Computed values

r2SCAN+rVV10 gives SiO2–TiO2–SrO glass (66 mol% SiO2, 25 mol% TiO2, 9 mol% SrO) (remark: a learned potential made the glass) a vibrational entropy at 300 K of 1.92 k_B per atom and a zero-point energy of 93.7 meV/atom.